First-principles data

r2SCAN run on MnSe (#166) finished: unit-cell volume (hexagonal axes, 6 atoms) = 119.5 Å³, volume per atom = 19.92 Å³
r2SCAN+rVV10 run on Li3N2H3 (#6) finished: cell volume (8 atoms) = 63.92 Å³